β-Si3N4 (space group P63/m), B on N's site, site 2c at 1/3 2/3 0.25 by DD-RSH-CAM => zero phonon line (hole capture at charge -1) 4.39 eV, relaxation energy (hole capture at charge -1) 1.00 eV, mean phonon energy (hole capture at charge -1) 75 meV, lower bound on the Huang Rhys factor (hole capture at charge -1) 13.4, classical barrier to nonradiative capture (hole capture at charge -1) 2.89 eV, emission peak if radiative (hole capture at charge -1) 3.39 eV
Fe6CoPt (space group No. 123), double counting: fixed, bands: pbesol, kelvin: 600 by PBEsol+DMFT at 600 K with a fixed double counting => magnetic ions' share of the states at the poorer edge of the gap by DMFT, taken as 0 if there is no gap or a wide band sets it 0.00 %, mean lasting moment of the Fe atoms by DMFT 2.21 μB
RbB3N2H12 (space group No. 14) by r2SCAN meta-GGA => electrons per atom (filled shells, Rb 4p) 6.0, band centre from the valence band top (filled shells, Rb 4p) -8.40 eV, electrons per atom (filled shells, B 2p) 2.3, band centre from the valence band top (filled shells, B 2p) -1.25 eV, electrons per atom (filled shells, N 2p) 4.1, band centre from the valence band top (filled shells, N 2p) -4.91 eV
BaHgS2 (space group No. 140), neutral V_Hg by r2SCAN+rVV10 => change of the net moment by a vacancy 0.00 μB
Sr3Ca3Ru4O14 (space group No. 1) by r2SCAN meta-GGA => elastic constant (C45) 1.7 GPa, elastic constant (C46) -2.3 GPa, elastic constant (C56) 1.2 GPa
Cu3TaTe3Se (space group R3m), electrons by r2SCAN + SOC (remark: The undoped crystal's own electrons and holes change the coefficient by 10 μV/K or more up to 10¹⁸ per cm³ at 900 K, and the second set's often at heavier doping and lower temperature too. Those values hang on the gap, and on giving electrons and holes the same relaxation time. r2SCAN usually makes a gap too narrow. HSE06 gives these bands a gap of 1.60 eV) => Seebeck coefficient at 600 K (doping 1e+18 per cm³) -696 μV/K, Seebeck coefficient at 600 K (doping 1e+19 per cm³) -498 μV/K, Seebeck coefficient at 600 K (doping 1e+20 per cm³) -301 μV/K, Seebeck coefficient at 600 K (doping 1e+21 per cm³) -114 μV/K
MoMnPt6 (space group P4/mmm) by r2SCAN meta-GGA => mean Bader basin volume (Mo) 12.1 Å³, mean Bader basin volume (Mn) 9.9 Å³, mean Bader basin volume (Pt) 16.5 Å³
La2Mn2Ni15 (space group No. 166) by r2SCAN meta-GGA => quadrupole coupling size (Mn) 37.2 MHz, highest NQR line (Mn) 11.2 MHz
L21 Co2TiAl by GGA-PBE => volume 12.4 Å³ per atom
Sr2CoPd3Ga4 (space group P-4m2) by GGA-PBEsol (remark: doubtful: it relaxed to a cell whose proportions differ from the given one's by over 8%) => density of states within about 0.2 eV of the Fermi level 0.572 states/eV per atom, spin polarisation near the Fermi level 3.55 %, largest spin moment on one atom 0.116 μB
LiNaAg2I4 (space group No. 121) by r2SCAN meta-GGA => volume 36.7 Å³ per atom
Ta4Fe7Si6 (space group No. 229) by r2SCAN meta-GGA => mean Bader charge (Ta) 1.33 e, mean Bader charge (Fe) -0.36 e, mean Bader charge (Si) -0.47 e
FePd6Ga (space group No. 123) by r2SCAN meta-GGA => reflectance (450 nm) 64 %, reflectance (550 nm) 66 %, reflectance (633 nm) 66 %, reflectance (650 nm) 66 %
ZnBeS2 (space group No. 8) by r2SCAN meta-GGA => largest Pockels coefficient 1.01 pm/V, largest n3r 12.3 pm/V, largest n3r over the permittivity along the field 1.54 pm/V
Ti7NbN8 (space group No. 166), H_N (site 2 of 4), H doping level: 4.17% by r2SCAN meta-GGA => density of states within about 0.4 eV of the Fermi level 0.405 states/eV per atom
La2TeS2 (space group No. 164) by r2SCAN+rVV10 => mean Bader charge (La) 1.88 e, mean Bader charge (Te) -1.24 e, mean Bader charge (S) -1.26 e
ScZrTa2C4 (space group No. 139) by r2SCAN meta-GGA => interband ε2 (3 eV) 12, interband ε2 (5 eV) 11
CaCdTe2 (space group I-42d) by r2SCAN+rVV10 => shear modulus 5 GPa, Young's modulus 15.5 GPa
Ta6NbRu (space group I4/mmm) by r2SCAN meta-GGA => reflectance (450 nm) 54 %, reflectance (550 nm) 56 %, reflectance (633 nm) 58 %, reflectance (650 nm) 59 %
MgAgAs-type ErPdSb by r2SCAN meta-GGA (remark: 4f levels left out) => energy above hull 0.0 meV/atom, density 9.49 g/cm³, formation energy with spin-orbit coupling -1.246 eV/atom
Na2ZnB6O11 (space group C2/c), (20-1) surface, ending in half a plane of B over O by r2SCAN meta-GGA => calculated gap at face 3.99 eV
Sr2NiSn2 (space group C2/m) by r2SCAN meta-GGA => mean Bader basin volume (Sr) 21.2 Å³, mean Bader basin volume (Ni) 21.9 Å³, mean Bader basin volume (Sn) 37.9 Å³
Ba2MgUS6 (space group No. 14) by r2SCAN+rVV10 => mean Bader basin volume (Ba) 26.7 Å³, mean Bader basin volume (Mg) 5.6 Å³, mean Bader basin volume (U) 16.9 Å³, mean Bader basin volume (S) 29.3 Å³
EuMoH5 (space group No. 11) by r2SCAN meta-GGA => volume 9.8 Å³ per atom